DFT results

Pt7Cu (Fm-3m)
functional: r2SCAN
unit cell volume (32 atoms): 475.8 Å³
volume per atom: 14.87 Å³

cubic Br6 Rb3 Sb1 (Fm-3m, #225)
functional: SevenNet-l3i5 (machine-learned potential)
cell volume V: 1788 Å³
number of atoms in the cell: 40

tetragonal As3 Ca2 Mn2 Na1 O12 (I41/acd, #142)
functional: r2SCAN+U
unit cell volume: 1965 Å³
number of formula units Z: 8
volume per atom: 12.28 Å³

Td-WSe2 (Pmn21, #31)
functional: optB88-vdW
cell volume (Z = 4): 263.1 Å³

ZrAuCl6 (P-1)
functional: rVV10
conventional cell volume (8 atoms): 202.7 Å³

monoclinic Cu1 Li5 Zn1 (C2, #5)
functional: r2SCAN
unit-cell volume (Z = 2): 213.1 Å³

monoclinic Fe1 O5 P1 V1 (C2/c, #15)
functional: r2SCAN+U
unit-cell volume: 359.4 Å³
number of formula units Z: 4
volume per atom: 11.23 Å³

LiNbO3-type LiTaO3
functional: vdW-DF-C09
cell volume (hexagonal axes, 30 atoms): 316.9 Å³

orthorhombic Ga1 Pt2 Sc2 (Immm, #71)
functional: r2SCAN
unit cell volume (10 atoms): 181.5 Å³

orthorhombic Al1 As6 In5 (Immm, #71)
functional: PBE
cell volume: 589.0 Å³
number of atoms in the cell: 24

1T-HfS2 (P-3m1)
functional: LDA
conventional cell volume: 62.24 Å³
number of formula units Z: 1

monoclinic B3 Fe4 (C2/c, #15)
functional: SevenNet-0 (machine-learned potential)
unit cell volume (28 atoms): 241.9 Å³

Bi-V
functional: LDA
volume of the unit cell: 58.63 Å³
number of atoms in the cell: 2

rock-salt LaSe (Fm-3m)
functional: PBE
volume of the conventional unit cell (8 atoms): 227.9 Å³

orthorhombic C2 Y1 (Fmmm, #69)
functional: MACE-MPA-0 (machine-learned potential)
cell volume (12 atoms): 167.6 Å³

monoclinic Au2 C2 Fe1 Mn3 (Pm, #6)
functional: r2SCAN
volume of the unit cell: 96.21 Å³
number of formula units Z: 1